First-principles data

Compound & Space group & Case & Theory & Remark & Result \\
\hline
tetragonal HgMgYZn2 & I-4m2 & - & DFT-PBEsol & - & lowest zone-center optical phonon frequency (negative if imaginary) 82.59 1/cm \\
chalcopyrite magnesium silicon arsenide & I-42d & - & DFT-PBEsol & - & C44 40.96 GPa; Poisson's ratio (Hill) 0.311; longitudinal sound velocity vl (polycrystalline) 5.239 km s⁻¹; vt (polycrystal) 2.742 km s⁻¹; θD^el 319.4 K \\
orthorhombic Hg2MgSe3 & Imm2 & N_Se, site 2b at 0 0.5 0.27, in the growth that favours it most & r2SCAN+rVV10 with HSE06 band edges & further charges may be stable & E_form at the VBM (q = +3) 3.55 eV; E_form at the VBM (q = +2) 3.56 eV; E_form at the VBM (q = +1) 3.70 eV; E_form at the VBM (q = -1) 3.86 eV \\
La3IrAl3Si2 & P-62m & - & DFT-r2SCAN & - & real part of the dielectric function at 633 nm 11; imaginary part of the dielectric function at 633 nm 22 \\